Within r²SCAN, beta-Li$_{2}$BeSiO$_{4}$ is found to have a unit-cell volume of 140.6 Å³ and a number of formula units Z of 2.
Within r2SCAN+rVV10, LiAlSbN$_{3}$ in P2$_{1}$ is found to have a cell volume V (Z = 2) of 146.3 Å³.
Within PET-MAD-S 1.6 (machine-learned potential), K$_{3}$NaN$_{4}$Cl$_{2}$ in Cm is found to have a volume of the unit cell (20 atoms) of 436.5 Å³.
Within r2SCAN+rVV10, CuBrCl in Cm is found to have a unit cell volume of 138.5 Å³ and a number of formula units Z of 2.
Within HSE06, ZrTiIr$_{2}$As$_{2}$ in P-4m2 is found to have a conventional cell volume (6 atoms) of 107.4 Å³ and a volume per atom of 17.90 Å³.
Ti$_{2}$OsCu$_{2}$ in I4/mmm was studied in GGA-PBE, where its conventional cell volume (Z = 2) equals 139.9 Å³ and its volume per atom equals 13.99 Å³.
YSc$_{3}$O$_{6}$ in R-3 was studied in rSCAN, where its conventional cell volume (hexagonal axes) equals 394.7 Å³ and its number of formula units Z equals 3.
BaCa$_{3}$Sb$_{2}$O in I4mm was studied in MACE-MPA-0 (machine-learned potential), where its cell volume V equals 401.1 Å³ and its number of formula units Z equals 2.
hexagonal PbTi₂N in #194 was studied in r²SCAN, where its volume of the unit cell (8 atoms) equals 121.5 Å³.
Within r²SCAN, Hf$_{4}$Ta$_{2}$Sn$_{3}$C$_{4}$ in P6$_{3}$/mmc is found to have a unit cell volume of 411.6 Å³, a number of atoms in the cell of 26 and a volume per atom of 15.83 Å³.
Within r²SCAN, BeZn$_{4}$Se$_{3}$Te$_{2}$ in Imm2 is found to have a conventional cell volume (20 atoms) of 476.3 Å³ and a volume per atom of 23.81 Å³.
Within LDA, LiNbPtCd in F-43m is found to have a unit cell volume (16 atoms) of 244.0 Å³.